DFT results

[PBEsol+DMFT] Y2RuNiZn [Imm2]: Sommerfeld constant = 9.150 mJ/(mol K²)
[PBEsol+DMFT] (100)-oriented MgMo2Si2 surface [P4/mbm], film 6.6 angstroms in thickness: Sommerfeld constant = 15.495 mJ/(mol K²)
[PBEsol+DMFT] manganese (Mn) [Fm-3m], under an applied pressure of 10 GPa: Sommerfeld constant = 5.353 mJ/(mol K²); vs observed: Mn (I-43m) at ambient pressure: Sommerfeld coefficient 14 mJ/(mol K²) (low-temperature calorimetry)
[PBEsol+DMFT] (0001)-oriented cobalt surface (Co) [P6/mmm], film 5.6 angstroms in thickness: Sommerfeld constant = 30.13 mJ/(mol K²)
[PBEsol+DMFT] TiNiSi4 [R-3m]: Sommerfeld constant = 5.610 mJ/(mol K²)
[PBEsol+DMFT] vanadium disulfide (VS2) [R3m]: Sommerfeld constant = 11.304 mJ/(mol K²)
[PBEsol+DMFT] HfZrV2Se8 [C2/m]: Sommerfeld constant = 56.82 mJ/(mol K²)
[PBEsol+DMFT] RhPtNiGa [F-43m]: Sommerfeld constant = 29.540 mJ/(mol K²)
[PBEsol+DMFT] TaCoNiAl [R-3m], periodic 2/2 multilayer: Sommerfeld constant = 12.420 mJ/(mol K²)
[PBEsol+DMFT] (010)-oriented Pt5NiGeSi2 surface [Amm2], film 5.8 angstroms in thickness: Sommerfeld constant = 12.150 mJ/(mol K²)
[PBEsol+DMFT] Ru3Co2 [I4/mmm], uniaxially strained by -2.4% along [001]: Sommerfeld constant = 32.960 mJ/(mol K²)
[PBEsol+DMFT] BaCoSi2 [Pmmn]: Sommerfeld constant = 6.528 mJ/(mol K²)
[PBEsol+DMFT] Bi2CuO4 [I4/mmm], (100) surface, 3.9 Å film: Sommerfeld constant = 6.489 mJ/(mol K²)
[PBEsol+DMFT] Nb2V2C3N [R-3m]: Sommerfeld constant = 7.944 mJ/(mol K²)
[PBEsol+DMFT] TaNbMoMn [Imm2]: Sommerfeld constant = 8.212 mJ/(mol K²)
[PBEsol+DMFT] TaMoC2 [P-6m2], +4.5% shear strain between [0001] and [11-20]: Sommerfeld constant = 5.128 mJ/(mol K²)
[PBEsol+DMFT] L12 PtCo3, biaxial ε_∥ = -1.6%, (110) plane: Sommerfeld constant = 54.20 mJ/(mol K²)
[PBEsol+DMFT] Ta5NbRh2 [P-4m2]: Sommerfeld constant = 9.784 mJ/(mol K²)
[PBEsol+DMFT] (110)-oriented TaMn2Si surface [Fm-3m], film 8.2 angstroms in thickness: Sommerfeld constant = 35.432 mJ/(mol K²)
[PBEsol+DMFT] Mn2Ga2AlIn [Pmm2], Pmm2 ordering, 100% unlike pairs: Sommerfeld constant = 67.56 mJ/(mol K²)
[PBEsol+DMFT] La3IrNi2Zn3 [P-62m]: Sommerfeld constant = 11.511 mJ/(mol K²)
[PBEsol+DMFT] Co2Ni3Al2 [C2/m]: Sommerfeld constant = 45.045 mJ/(mol K²)
[PBEsol+DMFT] RhPdIn2 [Fm-3m]: Sommerfeld constant = 5.012 mJ/(mol K²)
[PBEsol+DMFT] CoCu [P63/mmc]: Sommerfeld constant = 34.10 mJ/(mol K²)
[PBEsol+DMFT] Nb3W3Mo3MnFe2 [Imm2]: Sommerfeld constant = 54.66 mJ/(mol K²)
[PBEsol+DMFT] Co4Ga3Ge [P4/mmm]: Sommerfeld constant = 31.800 mJ/(mol K²)
[PBEsol+DMFT] CaCuO2 [P4/mmm]: Sommerfeld constant = 3.760 mJ/(mol K²)
[PBEsol+DMFT] YCoSi [P4/nmm]: Sommerfeld constant = 8.157 mJ/(mol K²)
[PBEsol+DMFT] Hf3NbBi2P2 [P3m1]: Sommerfeld constant = 8.128 mJ/(mol K²)
[PBEsol+DMFT] Rh2Co3 [I4/mmm], under an applied pressure of 2 GPa: Sommerfeld constant = 60.55 mJ/(mol K²)
[PBEsol+DMFT] V2ZrS5Te [P3m1]: Sommerfeld constant = 39.375 mJ/(mol K²)
[PBEsol+DMFT] Ti6O [P-31m], +2% uniaxial strain along [0001], other dimensions held: Sommerfeld constant = 14.602 mJ/(mol K²)